Crystal	Space group	Theory	Remark	Net magnetic moment [μB/formula unit]
Ni₈GeSi₇	P-1	r2SCAN	-	0.00
cubic CsPbBr3	Pm-3m	HSEsol	-	0.00
Cs4PbGe3	P-43n	r2SCAN	-	0.00
Ni₂GeO₄	Fd-3m	r2SCANh	other calculations of this phase find no net moment	4.00
Nb2NiC2	I4/mmm	r2SCAN	-	0.00
KTeO₃F	P2₁/c	r2SCAN+rVV10	-	0.00
Ta₁₆MnNi₇O₄₈	C2/m	r2SCAN+U	-	3.00
Ni₆AgCo	P2/m	HSE12s	another spin order may be lower	7.98
PaAgKAsSe₂	Cmcm	r2SCAN	-	0.00
As₂Te₂Se	R-3m	r2SCAN+rVV10	-	0.00
Cr₅Si₃	I4/mcm	r2SCAN+rVV10	in its own antiferromagnetic order	0.00
Co₂BiO₆	P-31m	r2SCAN+U	-	1.00
NiRh₃	Fmmm	HSEsol	another spin order may be lower	2.15
Au₈ZnHg₃O₁₆	P-4m2	r2SCAN+rVV10	-	0.00
UB₄	P4/mbm	RPBE	in its own antiferromagnetic order	0.00
In₂CdGeAs₄	I-42m	r2SCAN	-	0.00